r²SCAN+rVV10 run on Bi5Pd3Sr2 (Ibam) finished: cell volume V (Z = 4) = 1079 Å³
MACE-MPA-0 (machine-learned potential) run on Ba5Sb2O2 (C2/m) finished: volume of the conventional unit cell = 629.8 Å³, number of atoms in the cell = 18
AM05 run on ZnCuHfSc (P4mm) finished: unit cell volume = 68.33 Å³, number of atoms in the cell = 4, volume per atom = 17.08 Å³
MACE-MPA-0 (machine-learned potential) run on HfTiGe2Si2 (C2) finished: unit-cell volume = 192.0 Å³, number of formula units Z = 2, volume per atom = 16.00 Å³
PET-OMAD-S (machine-learned potential) run on Bi2LaLi2Ag (P-3m1) finished: cell volume (6 atoms) = 140.8 Å³, volume per atom = 23.47 Å³
GGA-PBEsol run on In3PAs2 (I-4m2) finished: cell volume = 325.4 Å³, number of formula units Z = 2
GGA-PBE run on B4 magnesium oxide finished: conventional cell volume (Z = 2) = 50.13 Å³, volume per atom = 12.53 Å³
r²SCAN run on Ta8Ni (I4/mmm) finished: volume of the conventional unit cell = 310.0 Å³, number of atoms in the cell = 18, volume per atom = 17.22 Å³
r²SCAN run on LaCo6As4 (P-6m2) finished: unit-cell volume = 154.8 Å³, number of formula units Z = 1, volume per atom = 14.07 Å³
r²SCAN+rVV10 run on chromium(II) fluoride (P21/c) finished: cell volume V = 76.68 Å³, number of atoms in the cell = 6, volume per atom = 12.78 Å³
r²SCAN run on TiW (I41/amd) finished: unit-cell volume (Z = 4) = 128.7 Å³
HSE run on InCdRbBr6 (P312) finished: unit cell volume = 338.3 Å³, number of formula units Z = 1
LDA run on WSTe (P-6m2) finished: unit-cell volume = 122.2 Å³, number of atoms in the cell = 6
r²SCAN+SOC run on YScPdZn (Amm2) finished: cell volume V = 167.3 Å³, number of atoms in the cell = 8
r²SCAN run on Al3NiCa2 (R-3m) finished: unit cell volume (hexagonal axes, 18 atoms) = 348.3 Å³
r²SCAN+rVV10 run on K2H(CN) (R3m) finished: cell volume V (hexagonal axes) = 335.7 Å³, number of atoms in the cell = 15
SevenNet-l3i5 (machine-learned potential) run on germanium dioxide (I41/amd) finished: cell volume = 130.4 Å³, number of atoms in the cell = 12
PET-OMat-S (machine-learned potential) run on Ti3HfO8 (P2/m) finished: cell volume = 134.2 Å³, number of atoms in the cell = 12, volume per atom = 11.18 Å³
GGA-PBEsol run on Mn4C3O (R-3m) finished: volume of the conventional unit cell (hexagonal axes, 24 atoms) = 200.7 Å³
SCAN+rVV10 run on Al3As3Si3SeS2 (P31m) finished: volume of the conventional unit cell = 276.1 Å³, number of atoms in the cell = 12
r²SCAN run on GdB2 (P6/mmm) finished: unit cell volume = 37.32 Å³, number of formula units Z = 1, volume per atom = 12.44 Å³
GGA-PBEsol run on Ag5Cu3 (P2/m) finished: unit-cell volume (8 atoms) = 117.7 Å³
GGA-PBE run on 3C-silver finished: unit cell volume (4 atoms) = 71.88 Å³, volume per atom = 17.97 Å³
GGA-PBE run on Au3KS2 (C2/m) finished: conventional cell volume = 678.1 Å³, number of formula units Z = 4
PET-OMAD-S (machine-learned potential) run on titanium diselenide (Fd-3m) finished: unit cell volume (Z = 16) = 1004 Å³
r²SCAN run on CdIrTh (P-62m) finished: cell volume = 201.3 Å³, number of atoms in the cell = 9, volume per atom = 22.36 Å³
GGA-PBE run on NiCoHfSi2 (I-4m2) finished: cell volume = 135.3 Å³, number of atoms in the cell = 10, volume per atom = 13.53 Å³
HSE run on Ni2CuAgO4 (P-6m2) finished: conventional cell volume = 88.24 Å³, number of atoms in the cell = 8
MACE-MPA-0 (machine-learned potential) run on PtBa4P (P2/m) finished: unit cell volume = 293.1 Å³, number of atoms in the cell = 6, volume per atom = 48.85 Å³
PET-OMAD-S (machine-learned potential) run on Cu2YSi2 (I4/mmm) finished: unit cell volume = 152.6 Å³, number of formula units Z = 2
r²SCAN+U run on Ni(VO)2(PO4)2·4H2O (I4/m) finished: conventional cell volume = 517.9 Å³, number of formula units Z = 2
r²SCAN run on AuCuNa2F8 (P-1) finished: unit-cell volume (Z = 1) = 165.5 Å³